Computed values

Q: What does PBEsol give for MgHgS2 in Pmc21?
A: The hole mass (harmonic mean over directions) is 0.465 m_e, the shear modulus (Hill average) is 16.34 GPa, the Young's modulus (Hill average) is 44.82 GPa, the Poisson's ratio (Hill average) is 0.372 and the longitudinal speed of sound in a polycrystal is 3.989 km/s.